When Ba3 O4 Zn1 (R3̄c) is calculated with ensemble Monte Carlo (on r2SCAN's valleys corrected by HSE06) (remark: with couplings borrowed from higher states), the maximum drift velocity of electrons is 0.87 10⁷ cm/s, the field at which electrons reach 90% of their maximum velocity is 990 kV/cm, the electron mobility along the field by Monte Carlo is 17 cm²/(V s), the mean energy of electrons at 20 kV/cm is 0.041 eV, the mean velocity of electrons over their first 50 nm at 20 kV/cm is 0.03 10⁷ cm/s and the drift velocity of electrons at 20 kV/cm is 0.0323 10⁷ cm/s.